Hf5ZrAuSn [Pmm2] | DFT (LDA) (remark: doubtful: it includes the strain energy of another functional's geometry) | formation energy referenced to the Pm-3 phases of Zr6AuSn and Hf6AuSn 1.705 meV atom⁻¹